First-principles data

| Compound | Space group | Functional | Result |
|---|---|---|---|
| PdS$_2$(001) (Pbca) covered by RbF(100) (Fm$\bar{3}$m) | - | r²SCAN+rVV10 with HSE06 band edges | VBM of RbF relative to PdS$_2$ -2.25 eV; CBM of RbF relative to PdS$_2$ 4.58 eV |
| monoclinic La$_3$MgPt | C2/m, #12 | r2SCAN | B$_0$ 36 GPa |